## Mg<sub>3</sub>HgO<sub>4</sub> (Cmmm, #65)
PBEsol results
lowest optical phonon at the zone centre (negative if imaginary): 94.90 cm⁻¹

## Fe<sub>5</sub>Pt<sub>3</sub>PdNi (P4mm, #99)
SevenNet-l3i5 (machine-learned potential) results
lowest optical phonon at the zone centre (negative if imaginary): 23.88 cm⁻¹

## AgCd2GaO4 (Pmn21)
PBEsol results
lowest optical phonon at the zone centre (negative if imaginary): 38.52 cm⁻¹

## Br6 Li2 Rb1 Sb1 (R3̄, rhombohedral), (0001)-plane biaxial strain: +1.6%, cell clamped out of plane
PBEsol results
lowest optical phonon at the zone centre (negative if imaginary): 38.24 cm⁻¹

## MgZn<sub>2</sub>Sc<sub>2</sub>O<sub>6</sub> (R3m, #160)
PBEsol results
lowest optical phonon at the zone centre (negative if imaginary): 68.48 cm⁻¹
mean electronic relative permittivity: 4.222
long-wavelength refractive index (mean over directions): 2.055
birefringence (extraordinary less ordinary index): -0.045

## InGa<sub>4</sub>P<sub>5</sub> (I-4m2, #119)
r2SCAN results
lowest optical phonon at the zone centre (negative if imaginary): 65.87 cm⁻¹

## CdZn3Se4 (P-4m2), +1.5% biaxial strain in the (110) plane
LDA results
lowest optical phonon at the zone centre (negative if imaginary): 42.90 cm⁻¹

## NiAu<sub>2</sub>CuSn<sub>2</sub> (Immm, #71), external pressure of 16 GPa
HSE06 results
lowest optical phonon at the zone centre (negative if imaginary): 55.70 cm⁻¹

## spinel zinc rhodate
PBEsol results
lowest optical phonon at the zone centre (negative if imaginary): 164.3 cm⁻¹
mean lattice thermal conductivity at 300 K: 43.74 W/(m K)
mean lattice thermal conductivity at 300 K with a single isotope of each element: 45.62 W/(m K)

## RbCl<sub>2</sub>F (P4/mmm, #123)
r2SCAN results
lowest optical phonon at the zone centre (negative if imaginary): 56.86 cm⁻¹
mean electronic relative permittivity: 2.913
long-wavelength refractive index (mean over directions): 1.707
birefringence (extraordinary less ordinary index): 0.738

## RbVCl6 (C2/m)
PET-OMat-S (machine-learned potential) results
remark: doubtful: it relaxed to a cell whose proportions differ from the given one's by over 8%
lowest optical phonon at the zone centre (negative if imaginary): 29.66 cm⁻¹

## K2Mg2PAs (P4mm)
PBEsol results
lowest optical phonon at the zone centre (negative if imaginary): 99.88 cm⁻¹
mean electronic relative permittivity: 6.508
long-wavelength refractive index (mean over directions): 2.551

## RhNi<sub>2</sub>Sn (P4/mmm, #123)
PBEsol results
lowest optical phonon at the zone centre (negative if imaginary): 122.9 cm⁻¹

## Zr<sub>4</sub>CN<sub>3</sub> (R-3m, #166), external pressure of 9 GPa
HSE06 results
lowest optical phonon at the zone centre (negative if imaginary): 134.4 cm⁻¹

## SiGe7 (P-4m2), -3% uniaxial strain along [110], other dimensions held
r2SCAN results
lowest optical phonon at the zone centre (negative if imaginary): 73.76 cm⁻¹

## LaPt<sub>2</sub>Al<sub>2</sub> (I4/mmm, #139)
PBEsol results
lowest optical phonon at the zone centre (negative if imaginary): 91.23 cm⁻¹
resistivity from phonons at 300 K (in the basal plane): 17.40 μΩ cm
resistivity from phonons at 300 K (along c): 41.53 μΩ cm
electron-phonon coupling constant λ: 0.626
electrons' mean free path at 300 K: 4.923 nm